Calculations on a Li atom occupying a Zn lattice site ($\mathrm{Li_{Zn}}$) in ordoñezite (ZnSb$_{2}$O$_{6}$) with DD-RSH-CAM (remark: further charges may be stable) yield a (0/−) thermodynamic transition level above the valence band edge of 1.64 eV and a (0/−) thermodynamic transition level below the conduction band edge of 2.46 eV.
With r2SCAN + SOC, we obtain for electrons in the conduction band of BaSb$_{2}$B$_{2}$O$_{7}$ (R32) a Seebeck coefficient α for a doping density of 1e+18/cm³ at 600 K of -652 μV K⁻¹, a Seebeck coefficient α for a doping density of 1e+19/cm³ at 600 K of -454 μV K⁻¹, a Seebeck coefficient α for a doping density of 1e+20/cm³ at 600 K of -256 μV K⁻¹ and a Seebeck coefficient α for a doping density of 1e+21/cm³ at 600 K of -74 μV K⁻¹.
With r2SCAN+rVV10, we obtain for the Cu–Sb exchange defect in LaCuSb$_{2}$ (P4/nmm) (charge: 0) an antisite pair formation energy (nearby sites) of 3.55 eV.
With r2SCAN+rVV10, we obtain for TlCu$_{2}$Br$_{2}$Cl (Cmcm) a theoretical smallest direct gap including spin–orbit coupling (SOC) of 1.96 eV.
Calculations on LiYS$_{2}$ (P4/mmm) with TPSS yield a mean atomic volume of 20.1 Å^3/atom.
With r2SCAN+U, we obtain for Bi$_{2}$NiTcO$_{6}$ (P2$_{1}$/c) an average electron effective mass of 0.78 m0.
With SevenNet-l3i5 (machine-learned potential), we obtain for ordered Sr$_{0.25}$Ca$_{0.75}$AuAs (C2/m) (remark: doubtful: the cell and its end members may not have kept one structure) a SrAuAs–CaAuAs mixing energy (P63/mmc endmembers as reference) of 1.379 meV/atom.
With r²SCAN, we obtain for WRh3Ga2 (P4/mmm) a modulus of rigidity (G) of 103 GPa, a Young's modulus of elasticity of 270 GPa, a ν of 0.32, a theoretical density of 12.6 g cm⁻³, a bulk modulus B of 243 GPa and a universal anisotropy index A^U of 1.0.